Computed values

r2SCAN meta-GGA run on C1 Ge1 N1 Zr3 in P-3m1 finished: E above hull = 95 meV/atom, cohesive energy Ec = 6.78 eV per atom, N(EF) = 0.32 per eV per atom, γ_band = 4.50 mJ/(mol K²), ρ = 6.89 g/cm^3